DFT results

At the DFT (LDA) level, Ru2Ge (Immm) shows a cell volume V (6 atoms) of 83.99 Å³. According to SevenNet-l3i5+D3(BJ) (machine-learned potential), YNiSb (F-43m) has a unit cell volume (Z = 4) of 248.8 Å³ and a volume per atom of 20.73 Å³. At the DFT (LDA) level, Ag3BiSe4 (P-43m) shows a unit-cell volume (8 atoms) of 210.7 Å³. At the DFT (r2SCAN) level, calcium plutonium vanadium oxide (CaPuV2O8) (I-4m2, #119) shows a unit-cell volume (24 atoms) of 326.2 Å³.